Computed values

1. Pd8Ag (#139): PBEsol+DMFT electronic specific heat coefficient C_el/T 41.589 mJ/(mol K²)
2. Nb2Co8NiTa (#156): PBEsol+DMFT electronic specific heat coefficient C_el/T 65.69 mJ/(mol K²)
3. HfMoGaC (P-3m1): PBEsol+DMFT electronic specific heat coefficient C_el/T 3.588 mJ/(mol K²)
4. VTi2SiC4 (#156): PBEsol+DMFT electronic specific heat coefficient C_el/T 11.992 mJ/(mol K²)
5. TiMoSi (0 0 1) (#62), thickness t = 8.0 Å: PBEsol+DMFT electronic specific heat coefficient C_el/T 4.131 mJ/(mol K²)
6. MgVGe (#129), external pressure of 4 GPa: PBEsol+DMFT electronic specific heat coefficient C_el/T 4.257 mJ/(mol K²)
7. Ni6BSn2 (1 1 1) (#225), thickness t = 4.3 Å: PBEsol+DMFT electronic specific heat coefficient C_el/T 29.628 mJ/(mol K²)
8. Zr2ScIr6Co3 (#12): PBEsol+DMFT electronic specific heat coefficient C_el/T 55.78 mJ/(mol K²)
9. Pt5NiPd4 (#123): PBEsol+DMFT electronic specific heat coefficient C_el/T 39.73 mJ/(mol K²)
10. cubic perovskite BaNbO3: PBEsol+DMFT electronic specific heat coefficient C_el/T 4.435 mJ/(mol K²)
11. ZrVPb (#139), lattice fixed to that of ZrVSb: PBEsol+DMFT electronic specific heat coefficient C_el/T 7.227 mJ/(mol K²)
12. ScRhSnAl4 (#123), (100) in-plane biaxial strain of -1%: PBEsol+DMFT electronic specific heat coefficient C_el/T 5.432 mJ/(mol K²)
13. Ru3Co (P63/mmc), (10-10) surface, 4.6 Å film: PBEsol+DMFT electronic specific heat coefficient C_el/T 25.712 mJ/(mol K²)
14. PdNi2InSb (P3m1), +1% biaxial strain in the (0001) plane: PBEsol+DMFT electronic specific heat coefficient C_el/T 8.250 mJ/(mol K²)
15. TaRhPtZn (I-4m2): PBEsol+DMFT electronic specific heat coefficient C_el/T 3.180 mJ/(mol K²)
16. Ti2Sn (P63/mmc): PBEsol+DMFT electronic specific heat coefficient C_el/T 1.656 mJ/(mol K²)
17. TiTaFePt (F-43m): PBEsol+DMFT electronic specific heat coefficient C_el/T 39.820 mJ/(mol K²)
18. TiRhCoIn (#119): PBEsol+DMFT electronic specific heat coefficient C_el/T 21.820 mJ/(mol K²)
19. NiGe (#129), (110) in-plane biaxial strain of -4.5%: PBEsol+DMFT electronic specific heat coefficient C_el/T 1.782 mJ/(mol K²)
20. Pd3Pt2Ni3 (#160): PBEsol+DMFT electronic specific heat coefficient C_el/T 73.424 mJ/(mol K²)
21. TiAg5 (#123): PBEsol+DMFT electronic specific heat coefficient C_el/T 14.970 mJ/(mol K²)
22. ZrVSe4 (#10), nanosheet, 2 ML: PBEsol+DMFT electronic specific heat coefficient C_el/T 27.768 mJ/(mol K²)
23. TaTi2N3 (P31m): PBEsol+DMFT electronic specific heat coefficient C_el/T 12.642 mJ/(mol K²)
24. HfW2CrN2 (#99), lattice fixed to that of TiW2CrN2: PBEsol+DMFT electronic specific heat coefficient C_el/T 4.104 mJ/(mol K²)
25. PdPt6Au2In3 (P3m1): PBEsol+DMFT electronic specific heat coefficient C_el/T 10.91 mJ/(mol K²)
26. Ag3Rh3Co6Al4 (#8): PBEsol+DMFT electronic specific heat coefficient C_el/T 210.4 mJ/(mol K²)
27. RuCu3Ni5 (#44): PBEsol+DMFT electronic specific heat coefficient C_el/T 95.31 mJ/(mol K²)
28. Zr4TiTaN6 (Amm2): PBEsol+DMFT electronic specific heat coefficient C_el/T 9.94 mJ/(mol K²)
29. Sc6Fe3Zn3BC2 (#12): PBEsol+DMFT electronic specific heat coefficient C_el/T 16.43 mJ/(mol K²)
30. TaVB4 (#71): PBEsol+DMFT electronic specific heat coefficient C_el/T 7.092 mJ/(mol K²)
31. MgTi4Co5 (P4/mmm): PBEsol+DMFT electronic specific heat coefficient C_el/T 37.00 mJ/(mol K²)
32. BaNiZnAs2 (1 0 0) (#119), thickness t = 4.1 Å: PBEsol+DMFT electronic specific heat coefficient C_el/T 9.270 mJ/(mol K²)